crystal, symmetry, case, method, calculated band gap [eV], lab value
tetragonal NiCoRu4Ta2, "P4/mmm, no. 123", -, hybrid DFT (HSE06), 0.00, -
tetragonal Pu2O2Te, "I4/mmm, no. 139", -, DFT (r2SCAN), 0.00, -
rhombohedral CrAuSe2, "R-3m, no. 166", -, DFT (r2SCAN), 0.69, -
monoclinic Ge3PbC4, "Pm, no. 6", -, hybrid DFT (HSE06), 0.00, -
rhombohedral CrNiF6, "R-3, no. 148", -, hybrid DFT (HSE06), 2.51, -
ZnHOF, R3m, started as R3m, GW (G0W0@r2SCAN), 6.19, "ZnHOF (Pna21): optical gap = 3.25 eV (298 K, indirect transition assumed in Tauc analysis, UV-Vis Tauc plot)"
orthorhombic Sc2PbTe3Se, "Pnma, no. 62", -, DFT (r2SCAN), 0.76, -
cubic Fe5Mn, "F-43m, no. 216", at 5 GPa, PBEsol+SOC, 0.00, -
LaGa, P21/m, -, HSE03, 0.00, -
orthorhombic BeZnTe2, "Pmn2_1, no. 31", -, hybrid DFT (HSE06), 2.57, -
K2MoO4, C2/m, -, hybrid DFT (HSE06), 5.88, -
Cd3Mg2S4Te, R3m, -, r2SCAN0, 2.34, -